Computed values

Sr2IrN in P4/mmm was studied in r2SCAN+rVV10, where its average Bader volume of Sr equals 25.8 Å3, its average Bader volume of Ir equals 40.0 Å3 and its average Bader volume of N equals 12.3 Å3. ZnNi₂B in C2/m was studied in DFT-r2SCAN, where its average Bader volume of Ni equals 10.4 Å3, its average Bader volume of Zn equals 11.8 Å3 and its average Bader volume of B equals 6.8 Å3. Within DFT-r2SCAN, ZnAg₃Mg₂ in Cmmm is found to have an average Bader volume of Mg of 6.2 Å3, an average Bader volume of Ag of 25.2 Å3 and an average Bader volume of Zn of 14.6 Å3. IrRhBr₆ in C2 was studied in r2SCAN+rVV10, where its average Bader volume of Rh equals 14.5 Å3, its average Bader volume of Ir equals 16.2 Å3 and its average Bader volume of Br equals 29.5 Å3.